r²SCAN run on Mn2Co3Si2 (Immm, #71) finished: magnetic moment = 8.42 μB per formula unit